Computed values

Task: estimate the r²SCAN+rVV10 result for La₄YSe₅ (I4/mmm, No. 139).
Answer: single-crystal elastic constant C11 121 GPa, single-crystal elastic constant C12 88.9 GPa, single-crystal elastic constant C13 22.5 GPa, single-crystal elastic constant C33 190 GPa, single-crystal elastic constant C44 17.3 GPa and single-crystal elastic constant C66 85.6 GPa